Simulation summary

| crystal | symmetry | functional | remark | net magnetic moment [μB/formula unit] |
|---|---|---|---|---|
| tetragonal La$_{2}$FeAlO$_{6}$ | P4/mmm, No. 123 | HSE03 | another spin order may be lower | 5.0 |
| TiRe3 | Immm | r2SCAN meta-GGA | - | 0.00 |